{"formula": "YBiO3", "sg": "Pnma", "case": "Sn on Bi's site, in the growth that favours it most", "xc": "r2SCAN with HSE06 band edges", "defect formation energy at the valence band maximum (q = 0) [eV]": 1.95, "defect formation energy at the valence band maximum (q = -1) [eV]": 3.60}
{"formula": "MoTi3C3(001) surface", "sg": "Cmcm, no. 63", "case": "8.6 Å thick film", "xc": "GGA-PBEsol", "calculated band-gap energy [eV]": 0.00}
{"formula": "cubic Ag2O (110)/rhombohedral AlF3 (10-14)", "xc": "r2SCAN+rVV10 with HSE06 band edges", "valence band offset of Ag2O with respect to AlF3 [eV]": 9.18, "conduction band offset of Ag2O with respect to AlF3 [eV]": -0.53}
{"formula": "InPt6Ni5", "sg": "P2/m, no. 10", "xc": "r²SCAN", "In 5p PDOS per atom integrated over occupied states": 2.4, "occupied In 5p band center relative to the Fermi level [eV]": -4.67}
{"formula": "Zn3Ni3Ge", "sg": "R-3m, no. 166", "xc": "r²SCAN", "unscreened plasma energy of the conduction electrons [eV]": 5.38, "lowest of the three principal unscreened plasma energies [eV]": 5.32, "energy of the lowest-lying plasmon [eV]": 14.51, "quasi-static Q_LSPR (−ε1/ε2) at 633 nm": 0.56, "total solar absorptance of an opaque surface [%]": 35, "T_vis of a 10 nm film [%]": 38}
{"formula": "CoNb2B2", "sg": "P4/mbm, no. 127", "xc": "r²SCAN", "interband contribution to ε2 at 3 eV": 18, "interband contribution to ε2 at 5 eV": 11}
{"formula": "Mg3MoN4", "sg": "Pmn21", "case": "Dy on Mg's site, site 2a at 0 0.16 0", "xc": "r2SCAN with HSE06 band edges", "remark": "further charges may be stable; 4f levels left out", "(+/0) CTL above the VBM [eV]": 3.14, "(+/0) CTL below the CBM [eV]": 1.12}
{"formula": "Al6Zn2Rh(10-10) surface", "sg": "P-62m, no. 189", "case": "6.1 Å thick film", "xc": "LDA", "work function Φ [eV]": 4.31}
{"formula": "ZnCo8(110) surface", "sg": "I4/mmm, no. 139", "case": "terminated by 3 Co over 3 Co and, on the other side, terminated by Co2Zn over 3 Co", "xc": "r²SCAN", "averaged surface energy E_surf [J/m2]": 2.15, "mean tensile surface stress τ (in-plane average) [N/m]": 2.2}
{"formula": "CaCuRuGe2", "sg": "I-4m2", "xc": "r²SCAN", "phonon contribution to the basal-plane electrical resistivity at room temperature [micro-ohm cm]": 27.27, "phonon-limited resistivity along the c axis at room temperature [micro-ohm cm]": 42.26, "total EPC strength λ": 0.410, "electronic mean free path at room temperature [nm]": 4.857}
{"formula": "InAuS2", "sg": "P63/mmc, no. 194", "case": "300 K", "xc": "r²SCAN", "median group velocity of heat-carrying phonons along the direction of lowest thermal conductivity [km/s]": 1.4, "median heat-carrier lifetime in the least thermally conductive direction [ps]": 41}
{"formula": "TiFeRhAl", "sg": "F-43m", "xc": "r²SCAN", "band gap pressure coefficient [meV/GPa]": 3.1, "calculated dE_g/d ln V [eV]": -0.66, "calculated change in the smallest direct energy gap per unit volumetric strain [eV]": -0.79, "bulk modulus B [GPa]": 212}
{"formula": "Sn3In3SrBa2H3", "sg": "R3, no. 146", "xc": "HSE", "ΔHf [eV atom⁻¹]": -0.50}
{"formula": "solid solution of lanthanum in copper", "xc": "r²SCAN", "stacking-fault energy slope [mJ/m² per at.%]": -7.967, "stacking fault energy of the pure metal [mJ/m²]": 51.074, "volume misfit of the solute atom [Å^3]": 22.437}
{"formula": "Co2Nb2SiGe", "sg": "P21/m, no. 11", "case": "2/2 SL", "xc": "r²SCAN", "V/N [Å³/atom]": 13.5}
{"formula": "Mg2AuAs", "sg": "Amm2", "xc": "r²SCAN", "elastic constant C44 [GPa]": 12.2, "elastic constant C55 [GPa]": 45.8, "elastic constant C66 [GPa]": 31.3}
{"formula": "InLaGeSe4", "sg": "P21, no. 4", "xc": "r2SCAN+rVV10", "elastic constant C11 [GPa]": 55.5, "elastic constant C12 [GPa]": 14.5, "elastic constant C13 [GPa]": 16.9, "elastic constant C22 [GPa]": 50.3, "elastic constant C23 [GPa]": 10.6, "elastic constant C33 [GPa]": 37.5}
{"formula": "ZrHfO4", "sg": "Pc, no. 7", "case": "Ga–Mg complex (GaHf–MgHf), ordered alloy structure", "xc": "HSE", "net spin moment at charge -3 [μ_B]": 0}
{"formula": "Ge7Si25", "sg": "P1, no. 1", "case": "electrons as charge carriers", "xc": "r2SCAN+SOC", "remark": "The undoped crystal's own electrons and holes change the coefficient by 10 μV/K or more up to 10¹⁹ per cm³ at 900 K, and the second set's often at heavier doping and lower temperature too. Those values hang on the gap, and on giving electrons and holes the same relaxation time. r2SCAN usually makes a gap too narrow. HSE06 gives these bands a gap of 1.04 eV", "S (600 K, doping 1e+18 cm⁻³) [μV/K]": -590, "S (600 K, doping 1e+19 cm⁻³) [μV/K]": -400, "S (600 K, doping 1e+20 cm⁻³) [μV/K]": -211, "S (600 K, doping 1e+21 cm⁻³) [μV/K]": -69}
{"formula": "GaLiBr4", "sg": "P21/c, no. 14", "xc": "r2SCAN and r2SCAN+rVV10", "static dielectric constant": 6.0}
{"formula": "tetragonal WSi2 (001)/bcc Cs (110)", "xc": "r2SCAN+rVV10", "interfacial work of separation [J/m2]": 0.972, "d_min (film–substrate) [Å]": 3.41, "contact potential across the interface [eV]": 2.51}
{"formula": "C4H24Cl7LuN4", "sg": "Pba2, no. 32", "xc": "r2SCAN+rVV10", "V/N [Å³/atom]": 11.5}
{"formula": "TaCuZn2", "sg": "P4/mmm", "xc": "r²SCAN", "density of states at the Fermi level with spin-orbit coupling [per eV per atom]": 0.34, "cohesive energy with SOC [eV atom⁻¹]": 3.67}
{"formula": "SrCaSi", "sg": "Pnma", "case": "Si vacancy", "xc": "r2SCAN with HSE06 band edges", "remark": "further charges may be stable", "(2+/+) CTL above the VBM [eV]": 0.68, "(2+/+) CTL below the CBM [eV]": 0.17}
{"formula": "W2C", "sg": "Pbcn", "case": "dilute Au solute", "xc": "r²SCAN", "remark": "it replaces W; with a chemical potential of 0.0 eV for the replaced atom", "heat of solution with respect to the pure elemental solute [eV]": 2.93}
{"formula": "WTiC2", "sg": "R-3m, no. 166", "xc": "r²SCAN", "first-neighbor distance r(Ti–C) [Å]": 2.16, "first-neighbor distance r(W–C) [Å]": 2.17}
{"formula": "BiSbSe2Te", "sg": "P21/m, no. 11", "case": "isolated sheet, 1 layer thick", "xc": "rVV10", "calculated band-gap energy [eV]": 0.87, "expt.": "bulk BiSbSe2Te (phase not stated): band gap = 0.3 eV (single crystal, approximate, bulk gap of topological insulator)"}
{"formula": "Sr4O4Se3", "sg": "Pm, no. 6", "xc": "r²SCAN", "remark": "signs depend on the cell's orientation", "electro-optical coefficient r42 [pm/V]": -2.72, "electro-optical coefficient r11 [pm/V]": -1.97, "electro-optical coefficient r23 [pm/V]": -1.36, "electro-optical coefficient r13 [pm/V]": 0.56, "electro-optical coefficient r33 [pm/V]": -0.47, "electro-optical coefficient r51 [pm/V]": -0.40}
{"formula": "Zn4Ca3BaGe4", "sg": "C2/m, no. 12", "case": "-2.4% strain along the [001] axis, no transverse cell relaxation", "xc": "r²SCAN", "N(E) within ~0.4 eV of EF [states/eV per atom]": 0.199, "E_strain [meV/atom]": 6.216, "σ (uniaxial, tension positive) [GPa]": -3.668}
{"formula": "Ga2Ag2Te3Se(110) surface", "sg": "C2, no. 5", "case": "terminated by Ag over Te, from the bulk band edges", "xc": "HSE", "conduction band minimum below the vacuum level [eV]": 4.01}
{"formula": "P6/mmm NdGa2(10-11) on F-43m CdS(110)", "xc": "r2SCAN+rVV10", "remark": "this method failed a lab check: work of separation", "interfacial work of separation [J/m2]": 1.36}
{"formula": "La8Sb3PTe4", "sg": "R-3m, no. 166", "case": "antimony-121 Mössbauer spectra", "xc": "r2SCAN+rVV10", "Sb Mössbauer shift δ (w.r.t. InSb) [mm/s]": 1.19, "Sb quadrupole coupling constant [mm/s]": -0.62, "main component Vzz of the EFG tensor at Sb [×10²¹ V/m²]": 1.42, "EFG asymmetry parameter η at the Sb site": 0.28}